Calculated properties

1. intermetallic ZrTiZn (P4/nmm): MACE-MPA-0 (machine-learned potential) unit cell volume (Z = 2) 109.5 Å³
2. Al4P3As (R3m): PBEsol unit cell volume (hexagonal axes) 505.4 Å³, number of formula units Z 3
3. Ta2Nb2AsP3 (Cm): r²SCAN unit cell volume 259.8 Å³, number of atoms in the cell 16, volume per atom 16.24 Å³
4. LaO (lanthanum monoxide) (Fm-3m): PBEsol unit cell volume 132.0 Å³, number of atoms in the cell 8, volume per atom 16.50 Å³